Computed values

crystal  theory  remark  result  observed
junction between LaAl0.5In0.5O3 and Ba0.5Pb0.5Sn0.25Ti0.75O3, pseudomorphic on SrTiO3(001)  a dielectric-dependent hybrid + spin-orbit coupling  this method failed a lab check: barrier for electrons  band offset CBM(Ba0.5Pb0.5Sn0.25Ti0.75O3) − CBM(LaAl0.5In0.5O3) -2.709 eV  -
junction between AlAs and In0.25Al0.5Ga0.25As0.875P0.125, pseudomorphic on AlAs(001)  HSE06 + spin-orbit coupling  -  band offset CBM(In0.25Al0.5Ga0.25As0.875P0.125) − CBM(AlAs) 0.162 eV; band offset VBM(AlAs) − VBM(In0.25Al0.5Ga0.25As0.875P0.125) -0.328 eV; computed band gap Eg of AlAs 1.992 eV; computed band gap Eg of In0.25Al0.5Ga0.25As0.875P0.125 1.826 eV  -
InP/InAs0.5P0.5 on InAs0.25P0.75(001)  HSE06 + spin-orbit coupling  -  band offset CBM(InAs0.5P0.5) − CBM(InP) -0.228 eV; band offset VBM(InP) − VBM(InAs0.5P0.5) -0.242 eV; computed band gap Eg of InP 1.30 eV; computed band gap Eg of InAs0.5P0.5 0.825 eV  -
junction between In0.9375Ga0.0625As and In0.8125Al0.1875As, pseudomorphic on In0.875Al0.125As(001)  HSE06 + spin-orbit coupling  -  band offset CBM(In0.8125Al0.1875As) − CBM(In0.9375Ga0.0625As) 0.250 eV; band offset VBM(In0.9375Ga0.0625As) − VBM(In0.8125Al0.1875As) 0.103 eV; computed band gap Eg of In0.9375Ga0.0625As 0.322 eV; computed band gap Eg of In0.8125Al0.1875As 0.676 eV  -
junction between GaAs and Al0.3125Ga0.6875As, pseudomorphic on GaAs(001)  HSE06 + spin-orbit coupling  -  band offset CBM(Al0.3125Ga0.6875As) − CBM(GaAs) 0.233 eV; band offset VBM(GaAs) − VBM(Al0.3125Ga0.6875As) 0.180 eV; computed band gap Eg of GaAs 1.30 eV; computed band gap Eg of Al0.3125Ga0.6875As 1.72 eV  -
junction between AlP and GaP, pseudomorphic on Al0.25Ga0.75P(001)  HSE06 + spin-orbit coupling  -  band offset CBM(GaP) − CBM(AlP) 0.591 eV; band offset VBM(AlP) − VBM(GaP) -0.606 eV; computed band gap Eg of AlP 2.216 eV; computed band gap Eg of GaP 2.200 eV  the interface of AlP with GaP (zincblende): valence band offset 0.55 eV (GaP's edge is the higher)
junction between SrHfO3 and PbZr0.75Hf0.25O3, pseudomorphic on PbZr0.75Hf0.25O3(001)  a dielectric-dependent hybrid + spin-orbit coupling  this method failed a lab check: barrier for electrons  band offset CBM(PbZr0.75Hf0.25O3) − CBM(SrHfO3) -1.653 eV  -
Y0.5Bi0.5Al0.75Sc0.25O3/YSc0.25In0.75O3 on SrTiO3(001)  a dielectric-dependent hybrid + spin-orbit coupling  this method failed a lab check: barrier for electrons  band offset CBM(YSc0.25In0.75O3) − CBM(Y0.5Bi0.5Al0.75Sc0.25O3) 0.709 eV  -